First-principles data

| Crystal | Space group | System | Functional | Remark | Result |
|---|---|---|---|---|---|
| BaMnPtO6 | P312, no. 149 | - | r2SCAN shifted to the HSE06 gap | - | long-wavelength refractive index 2.80; electronic dielectric constant 7.81; long-wavelength refractive-index anisotropy 0.558; birefringence at 589 nm 0.986; threshold energy for direct absorption of 1 per micrometer 1.56 eV |
| La2IrAl8 | P4/mmm, no. 123 | - | r2SCAN | - | mean atoms-in-molecules (AIM) charge on La 0.95 e; mean atoms-in-molecules (AIM) charge on Ir -4.92 e; mean atoms-in-molecules (AIM) charge on Al 0.38 e |
| Hf2Pt2Sn | P4/mbm, no. 127 | - | r2SCAN | - | hafnium 5d occupation number per atom 3.0; mean energy of the filled hafnium 5d states measured from the Fermi level -3.38 eV; platinum 5d occupation number per atom 8.9; mean energy of the filled platinum 5d states measured from the Fermi level -4.35 eV; tin 5s occupation number per atom 1.4; mean energy of the filled tin 5s states measured from the Fermi level -8.20 eV |
| Ti5Si3C | P63/mcm, no. 193 | (21-31)-oriented surface | r2SCAN | - | surface formation energy 2.43 J m-2 |
| mercury | P6/mmm, no. 191 | (0001)-oriented surface, terminated by half a plane of Hg over 2 Hg | r2SCAN | - | surface formation energy 0.23 J m-2 |
| Mg3Pt4Zn | C2/m | Pb substituting for Mg (next to 8 Pt and 4 Zn), 1 in 12 | HSE06 | doubtful | DOS within ~0.4 eV of EF 0.201 states/eV per atom |
| C7H5BrO2 | P21/c, no. 14 | - | r2SCAN+rVV10 | - | carbon 2p occupation number per atom 2.7; occupied C 2p band centre relative to the VBM -4.47 eV; hydrogen 1s occupation number per atom 0.6; occupied H 1s band centre relative to the VBM -5.68 eV; oxygen 2p occupation number per atom 4.7; occupied O 2p band centre relative to the VBM -3.95 eV |
| Y5Ru2Rh | I4/mcm, no. 140 | - | r2SCAN | - | formation enthalpy -0.42 eV per atom |
| BaTiO3/BiAl0.5Sc0.5O3 on BaTiO3(001) | - | - | a dielectric-dependent hybrid+SOC | - | valence band offset of BaTiO3 with respect to BiAl0.5Sc0.5O3 -0.165 eV; calculated Eg(BaTiO3) 3.187 eV; calculated Eg(BiAl0.5Sc0.5O3) 3.537 eV |
| PbGe4C | P3m1, no. 156 | in the unit cell of SnGe4C | LDA | - | lowest Γ-point phonon frequency excluding acoustic modes (imaginary reported as negative) 35.04 cm-1 |
| CaAl2S4 | I422 | - | mTASK | - | hole eff. mass (directional harmonic avg.) 1.226 m_e |
| NiSi(001) [Pnma]/KHgF3(100) [Pm-3m] | - | - | r2SCAN+rVV10 | - | d_min (film–substrate) 1.64 Å; interface dipole potential -0.358 eV |
| C13H14N4O3S | P-1, no. 2 | - | r2SCAN+rVV10 | - | carbon 2p occupation number per atom 2.7; occupied C 2p band centre relative to the VBM -4.81 eV; hydrogen 1s occupation number per atom 0.6; occupied H 1s band centre relative to the VBM -5.60 eV; oxygen 2p occupation number per atom 4.8; occupied O 2p band centre relative to the VBM -2.96 eV |
| Ag2(SO4)F | C2, no. 5 | - | r2SCAN+rVV10 | - | S–O nearest-neighbor distance 1.48 Å; Ag–F nearest-neighbor distance 2.13 Å |
| Ba2TeI2 | P-3m1, no. 164 | - | r2SCAN+rVV10 | - | energy above the ground-state hull 61 meV per atom; atomisation energy per atom 4.01 eV per atom; ρ 4.61 g cm⁻³; E_form (SOC) -2.029 eV per atom |
| CaCu4P2 | P42/mnm, no. 136 | - | r2SCAN | - | Drude plasma frequency 3.1 eV; RMS Fermi speed 0.56 ×10⁶ m/s; Allen–Dynes logarithmically averaged phonon energy 20 meV; α²F(ω)/ω-weighted RMS phonon energy 25 meV; Eliashberg function moment 2∫ω α²F(ω) dω 81 meV²; energy below which phonons contribute 50% of the EPC constant λ 19 meV |
| In3Ga2AsSb4 | R3m, no. 160 | under uniaxial strain of -2.25% in the [0001] direction, other dimensions fixed | PET-OMAD-S (machine-learned potential) | - | lowest Γ-point phonon frequency excluding acoustic modes (imaginary reported as negative) 24.58 cm-1 |
| Ga2AsP(001) [P-4m2] [zincblende (100)] covered by ZrSi2(010) [Cmcm] | - | - | r2SCAN+rVV10 with HSE06 band edges | this method failed a lab check: a barrier's change between two metals on one substrate | Schottky barrier height for electrons 1.02 eV; Schottky barrier height for holes 0.738 eV |
| TaNbW4Mo2 | P-4m2, no. 115 | neutral boron in an interstitial position, supercell size: 32 atoms, reference: pure elements | PET-OMAD-S (machine-learned potential) | - | formation energy 1.67 eV |
| TaCr2Mn | F-43m, no. 216 | (111) biaxial strain, ε = +2.4% | HSE06 | - | lowest Γ-point phonon frequency excluding acoustic modes (imaginary reported as negative) 191.8 cm-1 |
| Ca2ScAlS5 | Cmc21 | at 600 K | r2SCAN | - | lattice contribution to the thermal conductivity parallel to a 2.0 W/(m·K); lattice thermal conductivity along the b axis 0.77 W/(m·K); lattice thermal conductivity along the c axis 0.75 W/(m·K) |
| HfZrO4(001) [P21] [ferroelectric hafnia (100)]/K2PdCl4(001) [P4/mmm] | - | - | r2SCAN+rVV10 | - | d_min (film–substrate) 2.75 Å |
| CaNi2SiP | I4mm, no. 107 | - | r2SCAN | - | absorption cross section per unit volume of a small sphere in water from 400 to 700 nm 20 μm²/μm³; absorption cross section per unit volume of a small sphere in water from 700 to 1350 nm 8.4 μm²/μm³ |
| CaCu5-type GdFe5 | P6/mmm | - | r2SCAN | - | width of the energy range where the principal components of Re ε differ in sign 0.00 eV; average interband dielectric loss factor ε″ over the 800–2500 nm band 32 |